- IrPPr [I4_1md]: r2SCAN cell volume V (Z = 4) 242.5 Å³
- MgGa2SeSTe2 [P1]: r2SCAN cell volume V 197.5 Å³, number of atoms in the cell 7
- CuGeSr [I4_1md]: PET-MAD-S 1.6 (machine-learned potential) cell volume V 276.9 Å³, number of formula units Z 4
- CuNbRuW [Pmm2]: r2SCAN+SOC cell volume V (4 atoms) 58.88 Å³, volume per atom 14.72 Å³
- Br9Cs3V2 [P6_3/mmc]: r2SCAN+U+rVV10 cell volume V (Z = 2) 912.2 Å³
- Cs2MgCoAg2S4 [C222]: r2SCAN cell volume V 533.6 Å³, number of formula units Z 2
- AgHg2NpO6 [P-1]: r2SCAN+rVV10 cell volume V (10 atoms) 148.3 Å³
- L21 GeRu2V: revPBE+D3 cell volume V 208.6 Å³, number of atoms in the cell 16
- Ba2BrCuO2 [R-3m]: PBE+U cell volume V (hexagonal axes) 474.0 Å³, number of formula units Z 3
- vacancy-ordered double perovskite I6Rb2Ti: r2SCAN+rVV10 cell volume V (36 atoms) 1435 Å³
- RuIr3O8 [Cmmm]: PET-OMat-S (machine-learned potential) cell volume V (24 atoms) 261.1 Å³
- N8Si5Zr [Pm]: PBE cell volume V 163.6 Å³, number of formula units Z 1
- S2Sc3Se2 [C2/m]: r2SCAN cell volume V 298.1 Å³, number of formula units Z 2
- Mg3Cu2Si2 [Pbcm]: r2SCAN cell volume V 455.8 Å³, number of atoms in the cell 28
- BaMgGe [P4/nmm]: PBEsol cell volume V (Z = 2) 166.7 Å³
- alpha-NiS [P63/mmc]: vdW-DF-C09 cell volume V 51.97 Å³, number of atoms in the cell 4, volume per atom 12.99 Å³